Computed values

compound; symmetry; method; single-particle level of the hole polaron measured from the VBM [eV]; self-trapping energy EST of a hole [eV]
Ca2Al2O5; Ima2; r2SCAN meta-GGA; 1.57; 0.44